{"formula": "3R-WS2", "sg": "R3m", "xc": "r2SCAN+rVV10", "coefficient of thermal expansion (CTE) in the a direction at 300 K [10⁻⁶/K]": 5.5, "linear thermal expansion coefficient αb at 300 K [10⁻⁶/K]": 5.5, "linear thermal expansion coefficient along the c axis at 300 K [10⁻⁶/K]": 9.9}
{"formula": "alpha-aluminum fluoride", "sg": "R-3c", "xc": "DFT-r2SCAN", "coefficient of thermal expansion (CTE) in the a direction at 300 K [10⁻⁶/K]": 27.0, "linear thermal expansion coefficient αb at 300 K [10⁻⁶/K]": 27.0, "linear thermal expansion coefficient along the c axis at 300 K [10⁻⁶/K]": 2.6}